Simulation summary

Formula & Symmetry & Case & Theory & Result \\
\hline
Ca₈Pt₃Au₂ & Cmmm, orthorhombic & - & r2SCAN meta-GGA & n(Pt 5d) per atom summed over filled states 9.5; centroid of the occupied Pt 5d PDOS (EF = 0) -3.05 eV; n(Au 5d) per atom summed over filled states 9.9; centroid of the occupied Au 5d PDOS (EF = 0) -4.98 eV \\
CrWF₆ & R3̄, rhombohedral & at T = 300 K & r2SCAN+U & lattice thermal conductivity κL of an individual 100 nm crystallite along the a axis 5.7 W/m·K; lattice thermal conductivity κL of an individual 100 nm crystallite along the b axis 5.7 W/m·K; c-axis lattice thermal conductivity of a single 100 nm grain 7.5 W/m·K \\